With r2SCAN meta-GGA, we obtain for LaScGe2 (Pnma) a lanthanum 5d occupation number per atom of 2.2, a DOS-weighted average of E − E_F over occupied La 5d states of -2.26 eV, a lanthanum 4f occupation number per atom of 0.2, a DOS-weighted average of E − E_F over occupied La 4f states of -1.55 eV, a scandium 3d occupation number per atom of 1.8 and a DOS-weighted average of E − E_F over occupied Sc 3d states of -1.54 eV. With r²SCAN+rVV10, we obtain for C18H24Au2Cl2N8P2 (P-1) an E_hull of 250 meV atom⁻¹, a cohesive energy per atom of 4.55 eV/atom, a mass per unit volume of 2.40 g/cm^3 and an E_form (SOC) of -0.076 eV/atom. With r2SCAN meta-GGA, we obtain for the (001) surface of YAu3Si2 (C2/m) (Au-terminated, with Au and Si beneath) a vacuum work function of 4.55 eV. With TASK, we obtain for Pb4SnS3Se2 (Imm2) (remark: doubtful) a directional harmonic mean hole mass ⟨1/m_h*⟩⁻¹ of 0.159 m_0. With revTPSS, we obtain for NbMoAl10 (P312) a mean atomic volume of 15.6 Å3/atom. Calculations on Hf2FeSi2 (C2/m) with r2SCAN meta-GGA yield a G of 105 GPa, a Young's modulus of 256 GPa, a Poisson's ratio σ of 0.22, a mass per unit volume of 9.95 g/cm^3, a bulk modulus of elasticity of 154 GPa and a Ranganathan–Ostoja-Starzewski anisotropy index of 0.30. With GGA-PBEsol, we obtain for VHfCN (R3m) (remark: without LO-TO splitting) a highest Γ-point phonon frequency of 688 1/cm. Calculations on SrCa2PdO5 (Immm) with r2SCAN meta-GGA yield a 44 component of the elastic stiffness tensor in Voigt notation of 74.6 GPa, a 55 component of the elastic stiffness tensor in Voigt notation of 71.2 GPa and a 66 component of the elastic stiffness tensor in Voigt notation of 20.7 GPa.